Simulation summary

Within MACE-MPA-0+D3(BJ) (machine-learned potential), NaLiTa$_2$O$_6$ (R3, no. 146) is found to have a cell volume V (hexagonal axes) of 342.1 Å³, a number of atoms in the cell of 30 and a volume per atom of 11.40 Å³.

Within HSE06, Rh$_2$NiAl (P4/mmm, no. 123) is found to have a cell volume V of 50.23 Å³ and a number of atoms in the cell of 4.